Formula  Symmetry  Theory  Result
Co2FeSi  Fm-3m  revPBE+D3  cell volume (Z = 4) 170.4 Å³
ZnCdSbN3  Cm  DFT-PBEsol  cell volume 687.4 Å³; number of atoms in the cell 48